Calculated properties

TaRu3H (space group Pm-3m) by r2SCAN -> total magnetic moment per formula unit 0.00 μB
HoIr (space group Pm-3m) by rev-vdW-DF2 (remark: 4f moments left out) -> total magnetic moment 0.00 μB/formula unit
PbSi (space group F-43m) by r2SCAN -> net moment 0.00 μB/formula unit
RhOF (space group Pmn2_1) by r2SCAN -> magnetic moment 0.00 μB/formula unit
BaLa5Al2O2 (space group P4/mmm) by r²SCAN+rVV10 -> magnetic moment 0.00 μB per formula unit
ScBiMn2O6 (space group R3) by RPBE -> total magnetic moment 8.0 μB/formula unit
CoFeF4 (space group Cmmm) by PBEsol+U (remark: another spin order may be lower) -> magnetic moment 1.00 μB per formula unit
LuY2O4I (space group Amm2) by HSE06 -> net moment per formula unit 0.00 μB
Hf2Zr3N4 (space group C2/m) by r2SCAN -> net moment 0.00 μB/formula unit
Ag6Al5Si6BO24 (space group P1) by HSE06 -> total magnetic moment per formula unit 0.00 μB
HfOsAs (space group F-43m) by r2SCAN -> net moment 0.00 μB/formula unit
MgCo3V4O12 (space group Im-3) by BEEF-vdW (remark: another spin order may be lower) -> magnetic moment 8.31 μB/formula unit
Ba4AgTa3O12 (space group R-3m) by r2SCAN -> net moment 0.00 μB/formula unit
V2O3 (space group Pbca) by r²SCAN+U -> total spin moment 0.00 μB/formula unit
CuMnVO6 (space group P21/m) by r²SCAN+U (remark: the magnetic order is undecided) -> net moment per formula unit 3.00 μB
Gd2Zr2O7 (space group Ama2) by r2SCAN (remark: the magnetic order is undecided) -> magnetic moment 0.00 μB/formula unit